At the WC level, MgAs4 in P21/c shows a unit-cell volume (Z = 2) of 230.6 Å³. At the r²SCAN level, CsNaZrF$_{6}$ in Cmc2$_{1}$, orthorhombic shows a unit-cell volume (Z = 4) of 685.8 Å³.